Calculated properties

We ran PET-MAD-S 1.6 (machine-learned potential) on RuPt₃ [P4/mmm] and found that its cell volume V is 59.28 Å³ and its number of formula units Z is 1. When Ti₂SiGe [Pmmm] is calculated with PBE, the cell volume V is 62.46 Å³ and the number of formula units Z is 1. We ran r2SCAN+D4 on AsP [Cmc2₁] and found that its cell volume V is 173.3 Å³ and its number of atoms in the cell is 8. We ran r2SCAN+U on CoGeAsO₆ [C2/c] and found that its cell volume V is 344.5 Å³ and its number of atoms in the cell is 36. We ran HSE06+D3 on auric chloride (AuCl₃) [P2₁/c] and found that its cell volume V is 456.5 Å³, its number of formula units Z is 4 and its volume per atom is 28.53 Å³. When Cs₂CaSiO₄ [Pmn2₁] is calculated with r2SCAN, the cell volume V is 611.8 Å³ and the number of atoms in the cell is 32. When K₂MgGeCl₆ [R-3] is calculated with PET-OMat-S (machine-learned potential), the cell volume V (hexagonal axes, 30 atoms) is 806.2 Å³. When K₅Ba₂Sb₃ [I4/mmm] is calculated with PBE+D4, the cell volume V is 894.7 Å³, the number of formula units Z is 2 and the volume per atom is 44.74 Å³.